DFT results

Task: estimate the r²SCAN result for La2Pd2Ga [Immm].
Answer: colour CIELAB (L*) 78, colour CIELAB (a*) -1, colour CIELAB (b*) 12 and colour CIELAB (C*) 12

Q: What does r²SCAN give for tetragonal Sr2MgPd3Ga4 [#115]?
A: The colour CIELAB (L*) is 87, the colour CIELAB (a*) is -1, the colour CIELAB (b*) is 9 and the colour CIELAB (C*) is 9.

Task: estimate the r²SCAN result for tetragonal UIr2Si2 [#139].
Answer: colour CIELAB (L*) 77, colour CIELAB (a*) 0.00, colour CIELAB (b*) 1 and colour CIELAB (C*) 1

Task: estimate the r²SCAN result for tetragonal Zr2Au2In [#127].
Answer: colour CIELAB (L*) 78, colour CIELAB (a*) -1, colour CIELAB (b*) 1 and colour CIELAB (C*) 1

Task: estimate the r²SCAN result for orthorhombic PdPt2Cu [#74].
Answer: colour CIELAB (L*) 88, colour CIELAB (a*) 1, colour CIELAB (b*) 4 and colour CIELAB (C*) 4

Task: estimate the r²SCAN result for Sr2Cu4GeSb3 [P-4m2].
Answer: colour CIELAB (L*) 67, colour CIELAB (a*) 2, colour CIELAB (b*) -6 and colour CIELAB (C*) 7

Task: estimate the r²SCAN result for tetragonal Ca2IrInC [#123].
Answer: colour CIELAB (L*) 78, colour CIELAB (a*) 0.00, colour CIELAB (b*) -1 and colour CIELAB (C*) 1

Task: estimate the r²SCAN+rVV10 result for Sc3Te4 [R3m].
Answer: colour CIELAB (L*) 67, colour CIELAB (a*) -4, colour CIELAB (b*) -3 and colour CIELAB (C*) 5

Q: What does r²SCAN+rVV10 give for tetragonal CaLa2AlN [#123]?
A: The colour CIELAB (L*) is 75, the colour CIELAB (a*) is 0.00, the colour CIELAB (b*) is 3 and the colour CIELAB (C*) is 3.

Q: What does r²SCAN give for hexagonal Mg2AuAl3 [#194]?
A: The colour CIELAB (L*) is 89, the colour CIELAB (a*) is 0.00, the colour CIELAB (b*) is 1 and the colour CIELAB (C*) is 1.

Q: What does r²SCAN give for tetragonal ScMg5Ag4 [#123]?
A: The colour CIELAB (L*) is 86, the colour CIELAB (a*) is 1, the colour CIELAB (b*) is -3 and the colour CIELAB (C*) is 3.

Q: What does r²SCAN give for PrNi4B [P6/mmm]?
A: The colour CIELAB (L*) is 82, the colour CIELAB (a*) is 0.00, the colour CIELAB (b*) is 5 and the colour CIELAB (C*) is 5.

Task: estimate the r²SCAN result for CaY2Cu2Al7 [R-3m].
Answer: colour CIELAB (L*) 82, colour CIELAB (a*) -1, colour CIELAB (b*) 1 and colour CIELAB (C*) 1

Task: estimate the r²SCAN result for rhombohedral Sc2MgPt4Ga [#166].
Answer: colour CIELAB (L*) 78, colour CIELAB (a*) 12, colour CIELAB (b*) 25 and colour CIELAB (C*) 28

Task: estimate the r²SCAN result for monoclinic CoNi2Sn4 [#12].
Answer: colour CIELAB (L*) 76, colour CIELAB (a*) 2, colour CIELAB (b*) 3 and colour CIELAB (C*) 4

Task: estimate the r²SCAN result for orthorhombic CaRhCu [#74].
Answer: colour CIELAB (L*) 81, colour CIELAB (a*) -1, colour CIELAB (b*) 3 and colour CIELAB (C*) 3

Task: estimate the r²SCAN result for orthorhombic Hf2NiC [#63].
Answer: colour CIELAB (L*) 75, colour CIELAB (a*) 0.00, colour CIELAB (b*) -1 and colour CIELAB (C*) 1

Q: What does r²SCAN give for rhombohedral Hf [#166]?
A: The colour CIELAB (L*) is 79, the colour CIELAB (a*) is -1, the colour CIELAB (b*) is 3 and the colour CIELAB (C*) is 3.

Q: What does r²SCAN give for orthorhombic Pd6PtZn5 [#71]?
A: The colour CIELAB (L*) is 81, the colour CIELAB (a*) is 0.00, the colour CIELAB (b*) is 3 and the colour CIELAB (C*) is 3.

Q: What does r²SCAN give for tetragonal Ba2PdPt4Ge3 [#115]?
A: The colour CIELAB (L*) is 75, the colour CIELAB (a*) is -3, the colour CIELAB (b*) is 4 and the colour CIELAB (C*) is 5.

Task: estimate the r²SCAN result for monoclinic Ni2IrZn8 [#12].
Answer: colour CIELAB (L*) 77, colour CIELAB (a*) 3, colour CIELAB (b*) 2 and colour CIELAB (C*) 3

Q: What does r²SCAN give for orthorhombic Sr2NiSi3 [#25]?
A: The colour CIELAB (L*) is 67, the colour CIELAB (a*) is 3, the colour CIELAB (b*) is -6 and the colour CIELAB (C*) is 6.

Q: What does r²SCAN give for orthorhombic Ag3F [#25]?
A: The colour CIELAB (L*) is 84, the colour CIELAB (a*) is -1, the colour CIELAB (b*) is 30 and the colour CIELAB (C*) is 30.

Task: estimate the r²SCAN result for ScPd12Bi3 [P4/mmm].
Answer: colour CIELAB (L*) 83, colour CIELAB (a*) -1, colour CIELAB (b*) 2 and colour CIELAB (C*) 2